orthorhombic Ag7Au2In2Sn intermetallic in Imm2, No. 44; r²SCAN; ε″ (interband, 0.5 eV) 139; ε″ (interband, 0.75 eV) 71; ε″ (interband, 1 eV) 44; ε″ (interband, 1.25 eV) 27; ε″ (interband, 1.5 eV) 19; ε″ (interband, 2 eV) 12
tetragonal CaIn6 intermetallic in P4/nbm, No. 125; r²SCAN; ε″ (interband, 3 eV) 13; ε″ (interband, 5 eV) 2.6